{"compound": "TmPtAs (0001) surface", "space_group": "P-6m2, hexagonal", "method": "r2SCAN", "work function [eV]": 2.4}
{"compound": "Pb2SnZnS4", "space_group": "Pm, monoclinic", "system": "at 8 GPa", "method": "r2SCAN", "calculated energy gap [eV]": 0.6}
{"compound": "Sr2Zr7O16", "space_group": "R-3, rhombohedral", "system": "oxygen vacancy (VO), site 6c at 0 0 0.43", "method": "r2SCAN with HSE06 band edges", "remark": "further charges may be stable", "0–0 transition energy for hole capture starting from charge state 0 [eV]": 4.03, "⟨ħω⟩ (h⁺ capture, initial q = 0) [meV]": 52, "luminescence band maximum for radiative capture of a hole by the defect with charge 0 [eV]": 3.05}
{"compound": "RbTl2In3F12", "space_group": "R-3m", "method": "r2SCAN", "formation energy [eV per atom]": -2.7}
{"compound": "P63/mmc Sr(10-11) on P63/mmc Ru(10-10)", "method": "r2SCAN+rVV10", "W_sep [J/m²]": 2.58, "shortest interfacial contact distance [Å]": 3.02, "contact potential [eV]": -2.27}
{"compound": "GaHfN2", "space_group": "Pm, monoclinic", "method": "r2SCAN", "total magnetic moment per atom [Bohr magnetons per atom]": 0.0}
{"compound": "Fe3Pd12Cu", "space_group": "P4/mmm, tetragonal", "method": "r2SCAN", "plasma frequency ωp [eV]": 5.43, "Fermi velocity vF (rms) [×10⁵ m/s]": 4.91, "product of electrical resistivity ρ and carrier mean free path λ [×10⁻¹⁶ Ω m²]": 11.0, "ωp,min [eV]": 5.29, "highest plasma frequency ωp in any direction [eV]": 5.50, "resistivity–mean free path product along the best axis [×10⁻¹⁶ Ω m²]": 10.2}
{"compound": "ordered Mg0.25Zn0.75Se", "space_group": "P-43m, cubic", "system": "Mg 2p level, reference: magnesium, in space group 194", "method": "r2SCAN", "core-level-to-VBM binding energy difference [eV]": 49.32, "core-level ΔEb [eV]": -0.18, "initial-state BE shift [eV]": -1.39, "final-state screening contribution to the chemical shift [eV]": 1.21}
{"compound": "In2Sc3AlN6", "space_group": "Pm, monoclinic", "method": "PBEsol", "ε(0)": 44}
{"compound": "CaYTe2", "space_group": "R-3m", "method": "r2SCAN+rVV10", "closest Y–Te contact distance [Å]": 3.09, "closest Ca–Te contact distance [Å]": 3.13}
{"compound": "CaLa4Se5", "space_group": "I4/m, tetragonal", "method": "r2SCAN+rVV10", "La quadrupolar coupling magnitude [MHz]": 5.65, "highest pure quadrupole resonance frequency of lanthanum [MHz]": 1.19}
{"compound": "Ag2PtF6", "space_group": "R-3, rhombohedral", "system": "hole carriers", "method": "HSE06 with spin–orbit coupling", "remark": "The holes are so heavy that they may hop rather than move in bands, which the calculation assumes", "maximum power factor per unit relaxation time (PF/τ) at 300 K [×10¹⁰ W/(m K² s)]": 8.4, "maximum power factor per unit relaxation time (PF/τ) at 600 K [×10¹⁰ W/(m K² s)]": 7.7, "maximum power factor per unit relaxation time (PF/τ) at 900 K [×10¹⁰ W/(m K² s)]": 7.0}
{"compound": "Ba3P14", "space_group": "P21/c, monoclinic", "system": "at 300 K", "method": "r2SCAN", "lattice thermal conductivity along the a axis [W m⁻¹ K⁻¹]": 0.85, "κL,b [W m⁻¹ K⁻¹]": 0.60, "lattice thermal conductivity along the c axis [W m⁻¹ K⁻¹]": 0.70}
{"compound": "Ca3MgCu2", "space_group": "P4/mmm, tetragonal", "method": "r2SCAN+D3(BJ)", "formation energy [eV per atom]": 0.0}
{"compound": "ordered BaZr0.5Ti0.5O3", "space_group": "Fm-3m, cubic", "system": "hydrogen at an interstitial site (H_i), in the growth that favours it most", "method": "r2SCAN with HSE06 band edges", "remark": "further charges may be stable", "formation energy in the +1 charge state with the Fermi level at the valence band maximum [eV]": -1.37, "formation energy in the 0 charge state with the Fermi level at the valence band maximum [eV]": 2.34, "formation energy in the -1 charge state with the Fermi level at the valence band maximum [eV]": 6.69}
{"compound": "Ra2MgNpO6", "space_group": "Fm-3m, cubic", "method": "r2SCAN shifted to the HSE06 gap", "refractive index n (λ → ∞)": 2.03, "electronic part of the relative permittivity (εel)": 4.12, "n(589 nm)": 2.08, "Abbe number Vd": 31, "optical absorption edge at 1 μm⁻¹ (direct transitions only) [eV]": 4.53, "calculated absorption onset energy minus bandgap [eV]": 0.55}